formula & symmetry & case & method & remark & result & experimental value \\
\hline
Ti4CN3 & Pm-3m & - & linear response in PBEsol & - & electron-phonon coupling parameter λ$_{el}$-ph 0.52 & - \\
PbCd$_{2}$Se$_{2}$Te & P3m1, No. 156 & - & HSE06 hybrid DFT & doubtful: it includes the strain energy of another functional's geometry & ΔH$_{f}$ -0.52 eV/atom & - \\
AgPtAsO$_{6}$ & P$\bar{3}$1c, No. 163 & - & r2SCAN meta-GGA & without LO-TO splitting & highest phonon wavenumber at q = 0 (without LO–TO splitting) 674 cm-1 & - \\
Sr$_{2}$Pd$_{3}$GaSi$_{4}$ & P$\bar{4}$m2, No. 115 & - & r2SCAN meta-GGA & - & average net Bader charge per Sr atom 1.37 e; average net Bader charge per Pd atom -1.01 e; average net Bader charge per Ga atom 0.10 e; average net Bader charge per Si atom 0.05 e & - \\
V2MnCo & P4/mmm & - & r2SCAN meta-GGA & - & volume dependence of the magnetic moment, ∂ln m/∂ln V 5.45; bulk modulus of elasticity 186 GPa & - \\
NdSF & P4/nmm, No. 129 & - & r2SCAN meta-GGA & - & shear modulus G 54.7 GPa; Young's modulus (Y) 140 GPa; Poisson's ratio 0.28; density ρ 6.01 g/cm3; bulk modulus of elasticity 107 GPa; Ranganathan–Ostoja-Starzewski anisotropy index 0.13 & density 6.06 g/cm³ (tetragonal PbFCl type, X-ray density) \\
Zn$_{4}$Si$_{2}$O$_{7}$(OH)$_{2}$ & Cm, No. 8 & - & r2SCAN meta-GGA & - & energy above hull (E$_{hull}$) 18 meV per atom; cohesive energy 4.70 eV/atom; density ρ 3.42 g/cm3 & - \\
ZrTaVO$_{6}$ & P4$_{2}$nm, No. 102 & - & r2SCAN+U & - & mean onsite force constant of the zirconium atoms 310 N/m; mean onsite force constant of the tantalum atoms 424 N/m; mean onsite force constant of the vanadium atoms 277 N/m; mean onsite force constant of the oxygen atoms 208 N/m & - \\
ditungsten trinitride & Cm, No. 8 & - & r2SCAN meta-GGA & - & volume-normalised absorption cross-section of a small spherical particle in water over 400–700 nm 7.3 μm²/μm³; volume-normalised absorption cross-section of a small spherical particle in water over 700–1350 nm 1.7 μm²/μm³ & - \\
C$_{18}$H$_{10}$Cl$_{2}$N$_{2}$ & P2$_{1}$/c, No. 14 & - & r2SCAN+rVV10 & - & EFG tensor eigenvalue V$_{zz}$ for N -8.09 ×10²¹ V/m²; (V$_{xx}$ − V$_{yy}$)/V$_{zz}$ at the N site 0.13; N quadrupolar coupling constant C$_{Q}$ (absolute value) 4.00 MHz; highest N NQR frequency 3.13 MHz; EFG tensor eigenvalue V$_{zz}$ for Cl 35.3 ×10²¹ V/m²; (V$_{xx}$ − V$_{yy}$)/V$_{zz}$ at the Cl site 0.11 & - \\
NbMn$_{4}$Al & F$\bar{4}$3m, No. 216 & - & MS-B86bl & doubtful & volume 12.5 Å³ per atom & - \\
BaSrMgAsP & Cmc2$_{1}$, No. 36 & - & r2SCAN+rVV10 and r2SCAN & - & elastic tensor component C$_{11}$ 95.6 GPa; elastic tensor component C$_{12}$ 31.2 GPa; elastic tensor component C$_{13}$ 24.2 GPa; elastic tensor component C$_{22}$ 79.0 GPa; elastic tensor component C$_{23}$ 30.6 GPa; elastic tensor component C$_{33}$ 53.6 GPa & - \\
Cd2SnSiP4 & I-4 & (110) surface, ending in CdSiP2 over P, from the bulk band edges & r2SCAN meta-GGA & - & surface electron affinity χ 4.07 eV & - \\
Ni2NbAl & Fm-3m & - & revTPSS & - & ΔH$_{f}$ -0.43 eV/atom & - \\
TiTaAl2 & Pmmm & - & PET-OMAD-S (machine-learned potential) & without LO-TO splitting & highest phonon wavenumber at q = 0 (without LO–TO splitting) 327 cm-1 & - \\
ScAl$_{3}$N$_{4}$ (010) [wurtzite (11-20)]/ZrSiO$_{4}$ (110) junction & - & - & r2SCAN+rVV10 & - & ideal work of separation 1.37 J m⁻²; minimum atom–atom distance between film and substrate 1.79 Å; interface dipole potential -1.08 eV & - \\
SbOF$_{3}$ & P$\bar{1}$, No. 2 & (010)-oriented surface, outermost layer 2 F, subsurface Sb & r2SCAN+rVV10 & - & calculated surface band gap 3.66 eV & - \\
NaCl-type argentous fluoride & - & - & r2SCAN meta-GGA & - & pressure derivative of the highest mode frequency 7.9 cm-1/GPa; Grüneisen constant of the highest-frequency vibration 3.06; lowest mode gamma of vibrations at 50 cm-1 or higher 3.06; B 75 GPa & bulk modulus 61 GPa (6-coordinated) \\
FeCo4 & I4/m & - & r2SCAN meta-GGA & - & average net Bader charge per Fe atom 0.26 e; average net Bader charge per Co atom -0.07 e & - \\
MgZnTeSe & R3m, No. 160 & point defect Cr$_{Mg}$ & r2SCAN+rVV10 with HSE06 band edges & - & E$_{ZPL}$ (hole capture, initial charge -1) 1.52 eV; relaxation energy for hole capture in charge state -1 0.20 eV; mean phonon energy ħω for hole capture at q = -1 24 meV; lower-bound estimate of the Huang–Rhys parameter S for hole trapping in charge state -1 8.2; classical NMP hole-capture barrier (initial charge state -1) 2.18 eV; emission peak energy for radiative hole capture in charge state -1 1.32 eV & - \\
Cu$_{3}$SiO$_{4}$ & I$\bar{4}$2m, No. 121 & - & DFT (HSE06) & - & HSE06 band gap before the G0W0 quasiparticle correction 1.23 eV & - \\
rutile osmium(IV) oxide & - & - & rev-vdW-DF2 & - & ΔH$_{f}$ -1.04 eV/atom & formation enthalpy -70.4 kcal/mol, or -1.02 eV/atom (298 K) \\
CuHg$_{2}$GaS$_{4}$ & I$\bar{4}$, No. 82 & point defect Li$_{Hg}$, 2c site (0, 0.5, 0.25) & HSE06 hybrid DFT & - & transition level ε(0/-) measured from the VBM 0.02 eV; transition level ε(0/-) measured down from the CBM 0.95 eV & - \\
I41/a BaMoO4(001) on P42/nmc HfO2(001) & - & - & r2SCAN+rVV10 with HSE06 band edges & - & E$_{v}$(film) - E$_{v}$(substrate) -0.359 eV; E$_{c}$(film) - E$_{c}$(substrate) -1.14 eV & - \\